La<sub>2</sub>B<sub>4</sub>O<sub>9</sub> in #2 was studied in r2SCAN, where its ω<sub>max</sub> equals 1402 1/cm, its frequency of the highest longitudinal optical (LO) mode at the Γ point equals 1402 1/cm, its mean vibrational frequency equals 565 1/cm, its Debye temperature Θ<sub>D</sub> based on the mean phonon frequency ⟨ω⟩ equals 1084 K, its largest phonon DOS gap equals 48 1/cm and its vibrational energy at 0 K equals 105.1 meV atom⁻¹. RhCu5Zn2 in Pbam was studied in r2SCAN, where its DOS at E<sub>F</sub> equals 0.30 per eV per atom. TaTl<sub>2</sub>KO<sub>4</sub> in #8 was studied in AK13, where its hole effective mass m<sub>h</sub>* harmonically averaged over directions equals 1.326 m_0. A Mg<sub>Y</sub> center in 3R delafossite CuYO<sub>2</sub> (optimal growth conditions for forming the defect) was studied in r²SCAN with HSE06 band edges (remark: further charges may be stable), where its formation energy in the 0 charge state with the Fermi level at the valence band maximum equals 1.44 eV and its formation energy in the -1 charge state with the Fermi level at the valence band maximum equals 2.11 eV. AlMnFe<sub>2</sub> in #123 was studied in r2SCAN, where its Fe 3d partial density of states at the Fermi level per eV per Fe atom equals 0.64, its Mn 3d partial density of states at the Fermi level per eV per Mn atom equals 0.66 and its Al 3p partial density of states at the Fermi level per eV per Al atom equals 0.20. ZnErAsO in #129 was studied in HSE06 (remark: 4f levels left out), where its calculated bandgap equals 1.74 eV. UTl<sub>2</sub>Te<sub>2</sub>O<sub>8</sub> in #2 was studied in r2SCAN, where its electric field gradient (EFG) V<sub>zz</sub> at uranium nuclei equals 83.8 ×10²¹ V/m² and its quadrupole asymmetry parameter for uranium equals 0.24. Within r²SCAN+U, VBaO<sub>3</sub> in #1 is found to have a Ba-projected mean phonon frequency of 108 1/cm, a V-projected mean phonon frequency of 295 1/cm and an O-projected mean phonon frequency of 396 1/cm. Within r²SCAN with HSE06 band edges, a largely disordered CrHf/a-HfSiO<sub>4</sub> gate stack, with 4.5 O/nm² at the interface (remark: a learned potential made the glass; doubtful) is found to have a Φ<sub>Bp</sub> of 4.642 eV. Within LDA (VWN), ReTe2 in P-6m2 is found to have a density of states within about 0.2 eV of the Fermi energy of 0.790 states/eV per atom. Within SevenNet-l3i5 (machine-learned potential), Nb2CoAl3 in R-3m is found to have an incompressibility of 162 GPa. Within HSE06, NaMn<sub>11</sub>Ge<sub>11</sub>O<sub>36</sub>C in #1 (remark: the magnetic order is undecided) is found to have a highest magnetic moment on any atom of 4.22 Bohr magnetons, a net magnetization of 0.06 T and a ferromagnetic stabilization energy relative to the lowest competing magnetic order of -8.8 meV per magnetic atom. Within r²SCAN+rVV10, RhYCa<sub>2</sub> in #38 is found to have an electric field gradient (EFG) V<sub>zz</sub> at yttrium nuclei of 8.53 ×10²¹ V/m², a quadrupole asymmetry parameter for yttrium of 0.38, an electric field gradient (EFG) V<sub>zz</sub> at rhodium nuclei of -5.46 ×10²¹ V/m² and a quadrupole asymmetry parameter for rhodium of 0.46. CaNaCl<sub>3</sub> in #148 was studied in r²SCAN+rVV10, where its average electron effective mass equals 0.44 m_0. Within r²SCAN+U, trirutile CoSb<sub>2</sub>O<sub>6</sub> is found to have a magnetic moment per atom of 0.00 μB per atom. ZnCd<sub>3</sub>Mg<sub>2</sub>S<sub>6</sub> in #10 (-3% [001] uniaxial strain, lateral dimensions fixed) was studied in PET-OMat-S (machine-learned potential), where its E<sub>strained</sub> − E<sub>unstrained</sub> equals 5.759 meV atom⁻¹ and its σ (uniaxial, tension positive) equals -3.096 GPa. A C<sub>O</sub>-Zr<sub>Al</sub> pair in sapphire (Al<sub>2</sub>O<sub>3</sub>) was studied in PBE0, where its charge-state transition level (+3/+2) referenced to the VBM equals 2.83 eV, its charge-state transition level (+2/+1) referenced to the VBM equals 2.87 eV, its charge-state transition level (+1/0) referenced to the VBM equals 3.33 eV and its charge-state transition level (0/−1) referenced to the VBM equals 4.93 eV. Within r2SCAN, Al<sub>2</sub>Rh<sub>3</sub>Sc in #164 is found to have a real part ε<sub>1</sub> of the complex permittivity for 633 nm light of -2.3 and an imaginary part of the dielectric function at 633 nm of 20. Within r²SCAN+rVV10, the Fm-3m Pt(111)/Fm-3m CdO(100) interface is found to have a minimum interfacial distance of 2.23 Å and an interface dipole Δ of 1.65 eV. Within r²SCAN+rVV10 with HSE06 band edges, Pm-3m TbMg(110) on F-43m BN(110) (remark: this method failed a lab check: a barrier's change between two metals on one substrate; 4f levels left out) is found to have a Φ<sub>Bn</sub> of 2.49 eV and a Φ<sub>Bp</sub> of 3.31 eV. C<sub>17</sub>H<sub>16</sub>O<sub>2</sub>S in #2 was studied in r²SCAN+rVV10, where its 2p-projected electron count per C site in the occupied bands equals 2.9, its occupied C 2p band center relative to the valence band maximum equals -4.56 eV, its 1s-projected electron count per H site in the occupied bands equals 0.7, its occupied H 1s band center relative to the valence band maximum equals -5.36 eV, its 2p-projected electron count per O site in the occupied bands equals 4.8 and its occupied O 2p band center relative to the valence band maximum equals -3.40 eV. CoTa9O24 in P1 was studied in r²SCAN+rVV10, where its incompressibility equals 174 GPa. Within r²SCAN+rVV10, the Fd-3m C(111)/R-3 MnTiO<sub>3</sub>(0001) interface is found to have a minimum interfacial distance of 2.05 Å. Within r²SCAN+rVV10, C<sub>13</sub>H<sub>11</sub>Cl<sub>2</sub>N<sub>3</sub>O<sub>3</sub> in #4 is found to have an E_above_hull of 311 meV atom⁻¹, an E<sub>coh</sub> of 4.95 eV atom⁻¹ and a crystallographic density D<sub>x</sub> of 1.68 g/cc. Within r2SCAN, a Re/Cd<sub>2</sub>SeTe(110) Schottky junction is found to have an interfacial energy per unit area (γ<sub>int</sub>) of 1.55 J/m2. Be2SnSiP4 in I-4 was studied in HSE06 + spin-orbit coupling, where its intrinsic S<sub>aa</sub>(900 K) equals -18 μV K⁻¹ and its undoped thermopower at 900 K with ∇T along c equals 397 μV K⁻¹. Within PBEsol, K<sub>2</sub>Rb<sub>3</sub>CsAs<sub>2</sub> in #156 (at a pressure of 1 GPa) is found to have a frequency of the lowest Γ-point optical mode (negative values denote imaginary frequencies) of 40.11 1/cm. a CaIr/a-SiO<sub>2</sub> gate stack was studied in r2SCAN (remark: a learned potential made the glass), where its Φ<sub>m</sub>,eff equals 3.039 eV and its metal work function after separation from the dielectric equals 2.635 eV. MnNi6Ga5 in Cmmm was studied in r2SCAN, where its plasma frequency equals 4.71 eV, its RMS Fermi velocity equals 4.82 ×10⁵ m/s, its product of resistivity and mean free path equals 11.1 ×10⁻¹⁶ Ω m², its ħω_p,min equals 3.92 eV, its highest plasma frequency ω<sub>p</sub> in any direction equals 5.50 eV and its product of resistivity and electron mean free path along the most favourable axis equals 8.47 ×10⁻¹⁶ Ω m². inverse Heusler RhFe<sub>2</sub>Ge was studied in r2SCAN, where its calculated bandgap equals 0.00 eV. Within N12-SX, Cd<sub>2</sub>MgS<sub>3</sub> in #164 is found to have a cell volume per atom of 19.2 A^3/atom. Within r²SCAN+rVV10, TiOCl<sub>3</sub> in #4 is found to have a hole eff. mass (a direction) of 6.5 m_0.